Computed values

compound	symmetry	system	functional	result
TaVCSe2	P3m1	-	r2SCAN+rVV10	magnetic moment per atom 0.00 Bohr magnetons per atom
Mg3Ta2O8	C2/c	-	DFT-r2SCAN	bulk modulus of elasticity 106 GPa
Hf2WTiO8	C222	-	DFT-r2SCAN	magnetic moment per atom 0.17 Bohr magnetons per atom
orthorhombic LaInO3	Pnma	interstitial O	r2SCAN with HSE06 band edges	charge-state transition level (2+/+) referenced to the VBM 0.06 eV; charge-state transition level (2+/+) under the CBM 4.25 eV; charge-state transition level (+/0) referenced to the VBM 0.75 eV; charge-state transition level (+/0) under the CBM 3.56 eV; charge-state transition level (0/2-) referenced to the VBM 2.25 eV; charge-state transition level (0/2-) under the CBM 2.05 eV